DFT results

When orthorhombic Sr₅As₂OSe [Cmc2₁] is calculated with r2SCAN+SOC, the SOC-induced valence-band spin splitting is 0.00 meV, the conduction-electron spin splitting is 0.00 meV and the linear spin-splitting coefficient of the conduction band is 0.05 eV Å. When monoclinic K₂TiSb₂Se₆ [C2/m] is calculated with r2SCAN+SOC, the SOC-induced valence-band spin splitting is 0.00 meV, the coefficient α of the SOC-induced valence-band spin splitting is 0.00 eV Å, the conduction-electron spin splitting is 0.00 meV and the linear spin-splitting coefficient of the conduction band is 0.00 eV Å. We ran r2SCAN+SOC on BaZn3ScGaO7 [P63mc] and found that its SOC-induced valence-band spin splitting is 0.00 meV and its conduction-electron spin splitting is 0.00 meV. We ran r2SCAN+SOC on rhombohedral lutetium(III) iodide (LuI₃) [R3̄] and found that its SOC-induced valence-band spin splitting is 0.00 meV, its coefficient α of the SOC-induced valence-band spin splitting is 0.00 eV Å, its conduction-electron spin splitting is 0.00 meV and its linear spin-splitting coefficient of the conduction band is 0.00 eV Å.